Calculated properties

We ran r²SCAN+U on cubic perovskite KMnF3 (#221) and found that its cell volume (5 atoms) is 73.90 Å³.